Computed values

According to Boltzmann equation in PBEsol, rhombohedral tribarium diarsenate (Ba3(AsO4)2) (R-3m, no. 166) (temperature: 300) has a directionally averaged lattice thermal conductivity κl at 300 K from the phonon BTE with PBEsol force constants of 0.95 W m⁻¹ K⁻¹, a smallest eigenvalue of κ_lat (PBEsol, phonon BTE, T = 300 K) of 0.91 W m⁻¹ K⁻¹, a ratio of highest to lowest directional lattice thermal conductivity at 300 K from the Boltzmann transport equation with PBEsol of 1.12, a mean frequency-normalised phonon broadening at 300 K from Boltzmann transport with the PBEsol functional of 7.66 % and a relative contribution of phonon coherences to the lattice thermal conductivity at 300 K (BTE, PBEsol) of 33.61 %.